Simulation summary

r2SCAN+rVV10 predicts that orthorhombic C8H16CuN2O5 (No. 59) (remark: has imaginary modes) has a maximum imaginary frequency in the phonon spectrum (given as negative) of -118 cm-1, a maximum phonon frequency of 3413 cm-1 and a highest zone-center longitudinal optical phonon frequency of 3413 cm-1.
DFT-r2SCAN predicts that trigonal Sr3Hf2TiO9 (No. 164) (remark: has imaginary modes) has a maximum imaginary frequency in the phonon spectrum (given as negative) of -148 cm-1, a maximum phonon frequency of 873 cm-1 and a highest zone-center longitudinal optical phonon frequency of 866 cm-1.
r2SCAN+U gives orthorhombic Ba2Nd2Fe4O11 (No. 65) (remark: has imaginary modes) a maximum imaginary frequency in the phonon spectrum (given as negative) of -62 cm-1, a maximum phonon frequency of 753 cm-1 and a highest zone-center longitudinal optical phonon frequency of 729 cm-1.
r2SCAN+U predicts that 6H-BaCrO3 (No. 194) (remark: has imaginary modes) has a maximum imaginary frequency in the phonon spectrum (given as negative) of -342 cm-1.
r2SCAN+U predicts that Sr2MnNbO6 (C2/m) (remark: has imaginary modes) has a maximum imaginary frequency in the phonon spectrum (given as negative) of -46 cm-1 and a maximum phonon frequency of 825 cm-1.
DFT-r2SCAN predicts that cubic K2NaTlF6 (No. 225) (remark: has imaginary modes) has a maximum imaginary frequency in the phonon spectrum (given as negative) of -91 cm-1 and a maximum phonon frequency of 516 cm-1.
DFT-r2SCAN gives tetragonal CaTiO3 (No. 99) (remark: has imaginary modes) a maximum imaginary frequency in the phonon spectrum (given as negative) of -154 cm-1, a maximum phonon frequency of 881 cm-1 and a highest zone-center longitudinal optical phonon frequency of 854 cm-1.
DFT-r2SCAN gives monoclinic Ca2WO5 (No. 14) (remark: has imaginary modes) a maximum imaginary frequency in the phonon spectrum (given as negative) of -103 cm-1 and a maximum phonon frequency of 876 cm-1.
DFT-r2SCAN gives Ca4Mg4O(PO4)4F3 (C2) (remark: has imaginary modes) a maximum imaginary frequency in the phonon spectrum (given as negative) of -41 cm-1, a maximum phonon frequency of 1105 cm-1 and a highest zone-center longitudinal optical phonon frequency of 1103 cm-1.